Calculated properties

trigonal MnBi$_{10}$Te$_7$ (P$\bar{3}$m1, #164); r²SCAN+rVV10; total spin moment: 0.00 μB/formula unit
tetragonal Mn$_4$CsAsS$_3$ (P4$_2$/m, #84); HSE06; M$_{tot}$: 0.00 μB per formula unit